* monoclinic Ba2Ta6O15(TeO3)2 in #12, holes: HSE06+SOC Seebeck coefficient at 300 K (doping 1e+18 per cm³) 690 μV/K, Seebeck coefficient at 300 K (doping 1e+19 per cm³) 492 μV/K, Seebeck coefficient at 300 K (doping 1e+20 per cm³) 300 μV/K, Seebeck coefficient at 300 K (doping 1e+21 per cm³) 142 μV/K
* anti-K2NiF4-type Ca4Sb2O, holes: r²SCAN+SOC Seebeck coefficient at 300 K (doping 1e+18 per cm³) 429 μV/K, Seebeck coefficient at 300 K (doping 1e+19 per cm³) 237 μV/K, Seebeck coefficient at 300 K (doping 1e+20 per cm³) 85 μV/K, Seebeck coefficient at 300 K (doping 1e+21 per cm³) 23 μV/K
* trigonal La3Zn3Ge2SbO14 in #150, CB electrons: HSE06+SOC Seebeck coefficient at 300 K (doping 1e+18 per cm³) -390 μV/K, Seebeck coefficient at 300 K (doping 1e+19 per cm³) -200 μV/K, Seebeck coefficient at 300 K (doping 1e+20 per cm³) -62 μV/K
* Zn2Ta2O7 in C2/m, holes: r²SCAN+SOC Seebeck coefficient at 300 K (doping 1e+18 per cm³) 704 μV/K, Seebeck coefficient at 300 K (doping 1e+19 per cm³) 506 μV/K, Seebeck coefficient at 300 K (doping 1e+20 per cm³) 309 μV/K, Seebeck coefficient at 300 K (doping 1e+21 per cm³) 130 μV/K
* orthorhombic divanadium pentoxide in #43, CB electrons: HSE06+SOC Seebeck coefficient at 300 K (doping 1e+18 per cm³) -684 μV/K, Seebeck coefficient at 300 K (doping 1e+19 per cm³) -486 μV/K, Seebeck coefficient at 300 K (doping 1e+20 per cm³) -290 μV/K, Seebeck coefficient at 300 K (doping 1e+21 per cm³) -116 μV/K
* monoclinic Ca4Ni3C5 in #12, holes: r²SCAN+SOC (remark: The undoped crystal's own electrons and holes change the coefficient by 10 μV/K or more up to 10²¹ per cm³ at 300 K, up to 10²¹ at 600 K and up to 10²¹ at 900 K, and the second set's often at heavier doping and lower temperature too. Those values, of which some even have their sign reversed, hang on the overlap, and on giving electrons and holes the same relaxation time. r2SCAN can close a real gap. HSE06 gives these bands no gap) Seebeck coefficient at 300 K (doping 1e+18 per cm³) -4 μV/K, Seebeck coefficient at 300 K (doping 1e+19 per cm³) -4 μV/K, Seebeck coefficient at 300 K (doping 1e+20 per cm³) -4 μV/K, Seebeck coefficient at 300 K (doping 1e+21 per cm³) -6 μV/K
* orthorhombic Ba3Se2S in #71, CB electrons: r²SCAN+SOC Seebeck coefficient at 300 K (doping 1e+18 per cm³) -500 μV/K, Seebeck coefficient at 300 K (doping 1e+19 per cm³) -304 μV/K, Seebeck coefficient at 300 K (doping 1e+20 per cm³) -128 μV/K, Seebeck coefficient at 300 K (doping 1e+21 per cm³) -32 μV/K
* monoclinic Sc2Ti2O7 in #12, holes: HSE06+SOC Seebeck coefficient at 300 K (doping 1e+18 per cm³) 693 μV/K, Seebeck coefficient at 300 K (doping 1e+19 per cm³) 495 μV/K, Seebeck coefficient at 300 K (doping 1e+20 per cm³) 301 μV/K, Seebeck coefficient at 300 K (doping 1e+21 per cm³) 131 μV/K
* rhombohedral Ta3Sb(PO4)6 in #146, CB electrons: HSE06+SOC (remark: The electrons are so heavy that they may hop rather than move in bands, which the calculation assumes) Seebeck coefficient at 300 K (doping 1e+18 per cm³) -710 μV/K, Seebeck coefficient at 300 K (doping 1e+19 per cm³) -512 μV/K, Seebeck coefficient at 300 K (doping 1e+20 per cm³) -314 μV/K, Seebeck coefficient at 300 K (doping 1e+21 per cm³) -119 μV/K
* tetragonal AgIn5Se4S4 in #111, holes: HSE06+SOC Seebeck coefficient at 300 K (doping 1e+18 per cm³) 660 μV/K, Seebeck coefficient at 300 K (doping 1e+19 per cm³) 461 μV/K, Seebeck coefficient at 300 K (doping 1e+20 per cm³) 263 μV/K, Seebeck coefficient at 300 K (doping 1e+21 per cm³) 78 μV/K
* triclinic ZnGa2Te2S2 in #1, CB electrons: r²SCAN+SOC Seebeck coefficient at 300 K (doping 1e+18 per cm³) -394 μV/K, Seebeck coefficient at 300 K (doping 1e+19 per cm³) -213 μV/K, Seebeck coefficient at 300 K (doping 1e+20 per cm³) -98 μV/K, Seebeck coefficient at 300 K (doping 1e+21 per cm³) -41 μV/K
* SiO2 in C2221, electrons: HSE06+SOC Seebeck coefficient at 300 K (doping 1e+18 per cm³) -416 μV/K, Seebeck coefficient at 300 K (doping 1e+19 per cm³) -224 μV/K, Seebeck coefficient at 300 K (doping 1e+20 per cm³) -74 μV/K
* monoclinic SnO(SO4) in #15, holes: HSE06+SOC (remark: The holes are so heavy that they may hop rather than move in bands, which the calculation assumes) Seebeck coefficient at 300 K (doping 1e+18 per cm³) 781 μV/K, Seebeck coefficient at 300 K (doping 1e+19 per cm³) 582 μV/K, Seebeck coefficient at 300 K (doping 1e+20 per cm³) 384 μV/K, Seebeck coefficient at 300 K (doping 1e+21 per cm³) 185 μV/K
* hexagonal strontium nickelate, CB electrons: r²SCAN+U+SOC Seebeck coefficient at 300 K (doping 1e+18 per cm³) -703 μV/K, Seebeck coefficient at 300 K (doping 1e+19 per cm³) -504 μV/K, Seebeck coefficient at 300 K (doping 1e+20 per cm³) -308 μV/K, Seebeck coefficient at 300 K (doping 1e+21 per cm³) -129 μV/K
* stannite Cu2ZnSiS4 in I-42m, electrons: HSE06+SOC Seebeck coefficient at 300 K (doping 1e+18 per cm³) -315 μV/K, Seebeck coefficient at 300 K (doping 1e+19 per cm³) -137 μV/K, Seebeck coefficient at 300 K (doping 1e+20 per cm³) -41 μV/K
* antifluorite Rb2Se in Fm-3m, holes: r²SCAN+SOC (remark: The holes are so heavy that they may hop rather than move in bands, which the calculation assumes) Seebeck coefficient at 300 K (doping 1e+18 per cm³) 751 μV/K, Seebeck coefficient at 300 K (doping 1e+19 per cm³) 553 μV/K, Seebeck coefficient at 300 K (doping 1e+20 per cm³) 356 μV/K, Seebeck coefficient at 300 K (doping 1e+21 per cm³) 170 μV/K
* orthorhombic LiSr2Si3 in #70, CB electrons: r²SCAN+SOC (remark: The undoped crystal's own electrons and holes change the coefficient by 10 μV/K or more up to 10²⁰ per cm³ at 300 K, up to 10²⁰ at 600 K and up to 10²¹ at 900 K, and the second set's often at heavier doping and lower temperature too. Those values, of which some even have their sign reversed, hang on the gap, and on giving electrons and holes the same relaxation time. r2SCAN usually makes a gap too narrow. HSE06 gives these bands no gap) Seebeck coefficient at 300 K (doping 1e+18 per cm³) 21 μV/K, Seebeck coefficient at 300 K (doping 1e+19 per cm³) -1 μV/K, Seebeck coefficient at 300 K (doping 1e+20 per cm³) -134 μV/K, Seebeck coefficient at 300 K (doping 1e+21 per cm³) -68 μV/K
* SrCaMg2Sn2 in P3m1, holes: r²SCAN+SOC (remark: The undoped crystal's own electrons and holes change the coefficient by 10 μV/K or more up to 10²⁰ per cm³ at 300 K, up to 10²⁰ at 600 K and up to 10²⁰ at 900 K, and the second set's often at heavier doping and lower temperature too. Those values, of which some even have their sign reversed, hang on the overlap, and on giving electrons and holes the same relaxation time. r2SCAN can close a real gap. HSE06 gives these bands no gap) Seebeck coefficient at 300 K (doping 1e+18 per cm³) -26 μV/K, Seebeck coefficient at 300 K (doping 1e+19 per cm³) -25 μV/K, Seebeck coefficient at 300 K (doping 1e+20 per cm³) -21 μV/K, Seebeck coefficient at 300 K (doping 1e+21 per cm³) 21 μV/K
* In2MoO6 in P42/mnm, holes: HSE06+SOC Seebeck coefficient at 300 K (doping 1e+18 per cm³) 579 μV/K, Seebeck coefficient at 300 K (doping 1e+19 per cm³) 382 μV/K, Seebeck coefficient at 300 K (doping 1e+20 per cm³) 194 μV/K, Seebeck coefficient at 300 K (doping 1e+21 per cm³) 60 μV/K
* monoclinic Ag2ZnSiS4 in #7, CB electrons: r²SCAN+SOC Seebeck coefficient at 300 K (doping 1e+18 per cm³) -305 μV/K, Seebeck coefficient at 300 K (doping 1e+19 per cm³) -129 μV/K, Seebeck coefficient at 300 K (doping 1e+20 per cm³) -35 μV/K
* La2CuS4 in P21/c, holes: r²SCAN+SOC Seebeck coefficient at 300 K (doping 1e+18 per cm³) 589 μV/K, Seebeck coefficient at 300 K (doping 1e+19 per cm³) 391 μV/K, Seebeck coefficient at 300 K (doping 1e+20 per cm³) 196 μV/K
* β-PrZnPO, CB electrons: r²SCAN+SOC Seebeck coefficient at 300 K (doping 1e+18 per cm³) -614 μV/K, Seebeck coefficient at 300 K (doping 1e+19 per cm³) -416 μV/K, Seebeck coefficient at 300 K (doping 1e+20 per cm³) -223 μV/K, Seebeck coefficient at 300 K (doping 1e+21 per cm³) -63 μV/K
* okayamalite (Ca2SiB2O7), CB electrons: r²SCAN+SOC Seebeck coefficient at 300 K (doping 1e+18 per cm³) -428 μV/K, Seebeck coefficient at 300 K (doping 1e+19 per cm³) -236 μV/K, Seebeck coefficient at 300 K (doping 1e+20 per cm³) -82 μV/K, Seebeck coefficient at 300 K (doping 1e+21 per cm³) -23 μV/K
* monoclinic Sr4Cu2O7 in #14, CB electrons: HSE06+SOC Seebeck coefficient at 300 K (doping 1e+18 per cm³) -672 μV/K, Seebeck coefficient at 300 K (doping 1e+19 per cm³) -474 μV/K, Seebeck coefficient at 300 K (doping 1e+20 per cm³) -276 μV/K, Seebeck coefficient at 300 K (doping 1e+21 per cm³) -90 μV/K